Task: estimate the PET-OMat-S (machine-learned potential) result for H$_{6}$NiO$_{3}$F$_{3}$ (R3m).
Answer: G$_{VRH}$ 9.71 GPa, Young's modulus (Voigt–Reuss–Hill average) 26.84 GPa, elastic stiffness c11 93.24 GPa, elastic stiffness c12 52.82 GPa, elastic stiffness c13 18.90 GPa and elastic stiffness c33 35.36 GPa

Task: estimate the PET-OMat-S (machine-learned potential) result for Mg5ZnS2Te4 (Cm).
Answer: G$_{VRH}$ 15.44 GPa, Young's modulus (Voigt–Reuss–Hill average) 41.11 GPa, Poisson's ratio (Voigt–Reuss–Hill average) 0.331, isotropic aggregate V$_{P}$ 4.138 km/s, speed of sound (shear waves, polycrystal) 2.080 km/s and θ$_{D}$ from the mean sound velocity 224.7 K

Q: What does PET-OMat-S (machine-learned potential) give for YGe$_{3}$ (Cmcm) (at 2 GPa)?
A: The G$_{VRH}$ is 37.52 GPa, the Young's modulus (Voigt–Reuss–Hill average) is 97.48 GPa, the Poisson's ratio (Voigt–Reuss–Hill average) is 0.299, the isotropic aggregate V$_{P}$ is 4.589 km/s, the speed of sound (shear waves, polycrystal) is 2.456 km/s and the θ$_{D}$ from the mean sound velocity is 298.5 K.

Q: What does PBEsol give for Ag$_{2}$CdGeS$_{2}$Se$_{2}$ (Fmm2)?
A: The G$_{VRH}$ is 16.14 GPa, the Young's modulus (Voigt–Reuss–Hill average) is 44.49 GPa, the Poisson's ratio (Voigt–Reuss–Hill average) is 0.378, the isotropic aggregate V$_{P}$ is 3.906 km/s, the speed of sound (shear waves, polycrystal) is 1.729 km/s and the θ$_{D}$ from the mean sound velocity is 201.6 K.

Q: What does PET-MAD-S 1.6 (machine-learned potential) give for Cs$_{2}$SrCaCl$_{6}$ (Fm-3m)?
A: The G$_{VRH}$ is 12.42 GPa, the Young's modulus (Voigt–Reuss–Hill average) is 31.89 GPa, the elastic stiffness c11 is 55.86 GPa, the elastic stiffness c12 is 8.91 GPa, the elastic stiffness c44 is 7.88 GPa and the Poisson's ratio (Voigt–Reuss–Hill average) is 0.284.

Task: estimate the PET-OMAD-S (machine-learned potential) result for Ti4InC2As (P-6m2).
Answer: G$_{VRH}$ 89.09 GPa, Young's modulus (Voigt–Reuss–Hill average) 221.4 GPa, elastic stiffness c11 248.8 GPa, elastic stiffness c12 90.02 GPa, elastic stiffness c13 88.21 GPa and elastic stiffness c33 259.3 GPa

Q: What does PET-OMAD-S+D3(BJ) (machine-learned potential) give for Tl$_{3}$Al$_{2}$GaSe$_{4}$Te$_{2}$ (Cm)?
A: The G$_{VRH}$ is 16.43 GPa, the Young's modulus (Voigt–Reuss–Hill average) is 42.40 GPa, the maximum phonon frequency at Γ (simulation cell) is 381.8 1/cm, the mixing enthalpy with respect to Cm Tl$_{3}$Ga$_{3}$Se$_{4}$Te$_{2}$ and Cm Tl$_{3}$Al$_{3}$Se$_{4}$Te$_{2}$ is -15.97 meV atom⁻¹ and the Poisson's ratio (Voigt–Reuss–Hill average) is 0.290.

Q: What does rVV10 give for Ge$_{2}$Sb$_{4}$Se$_{3}$Te$_{5}$ (R3m)?
A: The G$_{VRH}$ is 20.32 GPa, the Young's modulus (Voigt–Reuss–Hill average) is 51.35 GPa, the elastic stiffness c11 is 75.20 GPa, the elastic stiffness c12 is 24.16 GPa and the elastic stiffness c13 is 24.03 GPa.

Q: What does PET-OMat-S (machine-learned potential) give for Ni$_{2}$ZnSn$_{4}$ (R-3m)?
A: The G$_{VRH}$ is 33.50 GPa, the Young's modulus (Voigt–Reuss–Hill average) is 87.50 GPa, the elastic stiffness c11 is 116.7 GPa, the elastic stiffness c12 is 57.72 GPa, the elastic stiffness c13 is 48.99 GPa and the elastic stiffness c33 is 132.2 GPa.

Task: estimate the PET-MAD-S 1.6 (machine-learned potential) result for CuGe2P3 (Imm2).
Answer: G$_{VRH}$ 39.65 GPa, Young's modulus (Voigt–Reuss–Hill average) 101.4 GPa, Poisson's ratio (Voigt–Reuss–Hill average) 0.279, isotropic aggregate V$_{P}$ 5.461 km/s, speed of sound (shear waves, polycrystal) 3.022 km/s and θ$_{D}$ from the mean sound velocity 374.1 K
Measurements on CuGe2P3 (sphalerite, F-43m) find a Debye temperature of 710 K (calorimetric, high-temperature limit, approximate, from heat capacity at 180-550 K, heat flow calorimetry).

Q: What does PET-OMat-S (machine-learned potential) give for HgBe$_{3}$S$_{2}$Se$_{2}$ (Pmm2)?
A: The G$_{VRH}$ is 39.61 GPa, the Young's modulus (Voigt–Reuss–Hill average) is 100.1 GPa, the Poisson's ratio (Voigt–Reuss–Hill average) is 0.264, the isotropic aggregate V$_{P}$ is 4.955 km/s, the speed of sound (shear waves, polycrystal) is 2.805 km/s and the θ$_{D}$ from the mean sound velocity is 350.9 K.

Task: estimate the PET-OMat-S (machine-learned potential) result for TaCoNiAl (P3m1) (3 + 3 superlattice).
Answer: G$_{VRH}$ 51.20 GPa, Young's modulus (Voigt–Reuss–Hill average) 141.2 GPa, Poisson's ratio (Voigt–Reuss–Hill average) 0.379, isotropic aggregate V$_{P}$ 5.079 km/s, speed of sound (shear waves, polycrystal) 2.240 km/s and θ$_{D}$ from the mean sound velocity 318.2 K

Task: estimate the MACE-MPA-0 (machine-learned potential) result for wurtzite GeC (P63mc).
Answer: G$_{VRH}$ 109.0 GPa, Young's modulus (Voigt–Reuss–Hill average) 271.3 GPa, elastic stiffness c11 346.2 GPa, elastic stiffness c12 120.0 GPa, elastic stiffness c13 68.80 GPa and elastic stiffness c33 385.0 GPa

Task: estimate the MACE-MPA-0 (machine-learned potential) result for Zr$_{2}$V$_{2}$S$_{7}$Se (Cm).
Answer: G$_{VRH}$ 20.31 GPa, Young's modulus (Voigt–Reuss–Hill average) 51.44 GPa, Poisson's ratio (Voigt–Reuss–Hill average) 0.266, isotropic aggregate V$_{P}$ 4.084 km/s, speed of sound (shear waves, polycrystal) 2.304 km/s and θ$_{D}$ from the mean sound velocity 275.4 K

Task: estimate the PET-MAD-S 1.6 (machine-learned potential) result for Cd7Al3 (C2/m).
Answer: G$_{VRH}$ 9.51 GPa, Young's modulus (Voigt–Reuss–Hill average) 27.18 GPa, Poisson's ratio (Voigt–Reuss–Hill average) 0.430, isotropic aggregate V$_{P}$ 3.277 km/s, speed of sound (shear waves, polycrystal) 1.151 km/s and θ$_{D}$ from the mean sound velocity 143.3 K

Q: What does SevenNet-0 (machine-learned potential) give for Ba$_{2}$SrSTeSe (Pm)?
A: The G$_{VRH}$ is 18.52 GPa, the Young's modulus (Voigt–Reuss–Hill average) is 47.40 GPa, the maximum phonon frequency at Γ (simulation cell) is 201.6 1/cm, the mixing enthalpy with respect to P2/m Ba$_{3}$STeSe and P2/m Sr$_{3}$STeSe is 5.790 meV atom⁻¹, the Poisson's ratio (Voigt–Reuss–Hill average) is 0.280 and the isotropic aggregate V$_{P}$ is 3.632 km/s.

Q: What does PET-OMat-S (machine-learned potential) give for Fe3PtPd2Ni2 (Amm2)?
A: The G$_{VRH}$ is 70.43 GPa, the Young's modulus (Voigt–Reuss–Hill average) is 184.0 GPa, the Poisson's ratio (Voigt–Reuss–Hill average) is 0.306, the isotropic aggregate V$_{P}$ is 4.801 km/s, the speed of sound (shear waves, polycrystal) is 2.538 km/s and the θ$_{D}$ from the mean sound velocity is 357.8 K.

Task: estimate the r²SCAN result for cubic perovskite lead metagermanate.
Answer: G$_{VRH}$ 120.6 GPa, Young's modulus (Voigt–Reuss–Hill average) 299.6 GPa, elastic stiffness c11 303.4 GPa, elastic stiffness c12 138.0 GPa, elastic stiffness c44 155.4 GPa and Poisson's ratio (Voigt–Reuss–Hill average) 0.241

Q: What does PET-OMAD-S (machine-learned potential) give for Cu$_{2}$InAlO$_{4}$ (P2/m)?
A: The G$_{VRH}$ is 52.70 GPa, the Young's modulus (Voigt–Reuss–Hill average) is 141.8 GPa, the Poisson's ratio (Voigt–Reuss–Hill average) is 0.346, the isotropic aggregate V$_{P}$ is 6.156 km/s, the speed of sound (shear waves, polycrystal) is 2.990 km/s and the θ$_{D}$ from the mean sound velocity is 440.3 K.

Q: What does MACE-MPA-0 (machine-learned potential) give for SrPbHgO$_{2}$Cl$_{2}$ (Cm) (on the lattice of BaPbHgO2Cl2)?
A: The G$_{VRH}$ is 7.64 GPa, the Young's modulus (Voigt–Reuss–Hill average) is 20.36 GPa, the Poisson's ratio (Voigt–Reuss–Hill average) is 0.333, the isotropic aggregate V$_{P}$ is 2.313 km/s, the speed of sound (shear waves, polycrystal) is 1.157 km/s and the θ$_{D}$ from the mean sound velocity is 132.4 K.

Q: What does PET-OMAD-S (machine-learned potential) give for Rb$_{3}$K$_{2}$HgSb$_{2}$ (R-3m)?
A: The G$_{VRH}$ is 6.69 GPa, the Young's modulus (Voigt–Reuss–Hill average) is 17.06 GPa, the elastic stiffness c11 is 24.83 GPa, the elastic stiffness c12 is 9.16 GPa, the elastic stiffness c13 is 4.39 GPa and the elastic stiffness c33 is 28.35 GPa.

Task: estimate the PET-OMat-S (machine-learned potential) result for NbTa$_{2}$Fe$_{3}$ (P4/mmm).
Answer: G$_{VRH}$ 52.81 GPa, Young's modulus (Voigt–Reuss–Hill average) 145.5 GPa, elastic stiffness c11 265.6 GPa, elastic stiffness c12 165.0 GPa, elastic stiffness c13 164.4 GPa and elastic stiffness c33 267.9 GPa

Q: What does PET-MAD-S 1.6 (machine-learned potential) give for La$_{6}$Al$_{3}$Ga$_{2}$Ge (C2) (remark: doubtful: the cell is unstable against strain in DFT)?
A: The G$_{VRH}$ is 19.80 GPa, the Young's modulus (Voigt–Reuss–Hill average) is 52.55 GPa, the Poisson's ratio (Voigt–Reuss–Hill average) is 0.327, the isotropic aggregate V$_{P}$ is 3.726 km/s, the speed of sound (shear waves, polycrystal) is 1.890 km/s and the θ$_{D}$ from the mean sound velocity is 207.4 K.

Q: What does SevenNet-0 (machine-learned potential) give for TaWMo$_{2}$N$_{4}$ (P-3m1)?
A: The G$_{VRH}$ is 111.8 GPa, the Young's modulus (Voigt–Reuss–Hill average) is 304.6 GPa, the elastic stiffness c11 is 502.6 GPa, the elastic stiffness c12 is 315.8 GPa, the elastic stiffness c13 is 229.8 GPa and the elastic stiffness c33 is 805.1 GPa.

Q: What does PET-OMat-S (machine-learned potential) give for MgCd3SSe3 (R3m)?
A: The G$_{VRH}$ is 15.74 GPa, the Young's modulus (Voigt–Reuss–Hill average) is 42.42 GPa, the elastic stiffness c11 is 72.08 GPa, the elastic stiffness c12 is 35.77 GPa, the elastic stiffness c13 is 31.41 GPa and the elastic stiffness c33 is 76.74 GPa.

Task: estimate the MACE-MPA-0 (machine-learned potential) result for Zr$_{2}$PdMn$_{3}$Al$_{2}$ (P3m1).
Answer: G$_{VRH}$ 34.26 GPa, Young's modulus (Voigt–Reuss–Hill average) 89.88 GPa, elastic stiffness c11 132.7 GPa, elastic stiffness c12 79.31 GPa, elastic stiffness c13 51.76 GPa and elastic stiffness c33 101.7 GPa

Q: What does SevenNet-0 (machine-learned potential) give for CsGaO2 (C2/m)?
A: The G$_{VRH}$ is 31.33 GPa, the Young's modulus (Voigt–Reuss–Hill average) is 84.79 GPa, the Poisson's ratio (Voigt–Reuss–Hill average) is 0.353, the isotropic aggregate V$_{P}$ is 4.681 km/s, the speed of sound (shear waves, polycrystal) is 2.229 km/s and the θ$_{D}$ from the mean sound velocity is 299.7 K.

Q: What does MACE-MPA-0 (machine-learned potential) give for CaMgGe$_{2}$Al (I-4m2)?
A: The G$_{VRH}$ is 9.10 GPa, the Young's modulus (Voigt–Reuss–Hill average) is 25.69 GPa, the elastic stiffness c11 is 87.12 GPa, the elastic stiffness c12 is 26.67 GPa, the elastic stiffness c13 is 32.14 GPa and the elastic stiffness c33 is 81.49 GPa.

Task: estimate the MACE-MPA-0 (machine-learned potential) result for MoRuSi (P-6m2).
Answer: G$_{VRH}$ 74.28 GPa, Young's modulus (Voigt–Reuss–Hill average) 207.2 GPa, elastic stiffness c11 489.4 GPa, elastic stiffness c12 349.7 GPa, elastic stiffness c13 202.1 GPa and elastic stiffness c33 482.6 GPa

Task: estimate the SevenNet-l3i5 (machine-learned potential) result for gallium tantalate (P1).
Answer: G$_{VRH}$ 65.86 GPa, Young's modulus (Voigt–Reuss–Hill average) 174.7 GPa, maximum phonon frequency at Γ (simulation cell) 825.3 1/cm, ΔE relative to the P2/c configuration 32.01 meV atom⁻¹, Poisson's ratio (Voigt–Reuss–Hill average) 0.326 and isotropic aggregate V$_{P}$ 5.714 km/s

Q: What does PET-OMat-S (machine-learned potential) give for NbAu2Zn3 (P4/mmm)?
A: The G$_{VRH}$ is 37.69 GPa, the Young's modulus (Voigt–Reuss–Hill average) is 102.5 GPa, the elastic stiffness c11 is 171.8 GPa, the elastic stiffness c12 is 92.05 GPa, the elastic stiffness c13 is 108.4 GPa and the elastic stiffness c33 is 137.2 GPa.

Q: What does SevenNet-l3i5 (machine-learned potential) give for Cs$_{2}$K$_{2}$CdP$_{2}$ (R-3m)?
A: The G$_{VRH}$ is 5.65 GPa, the Young's modulus (Voigt–Reuss–Hill average) is 14.87 GPa, the elastic stiffness c11 is 21.33 GPa, the elastic stiffness c12 is 9.38 GPa, the elastic stiffness c13 is 9.93 GPa and the elastic stiffness c33 is 20.28 GPa.